Simulation summary

* tetragonal La₃Mg₄Lu (P4/mmm): PBEsol unit-cell volume (Z = 1) 228.0 Å³
* triclinic Zn₂Si₂P₂SbAs (P1): MACE-MPA-0 (machine-learned potential) volume of the conventional unit cell 176.9 Å³, number of formula units Z 1, volume per atom 22.11 Å³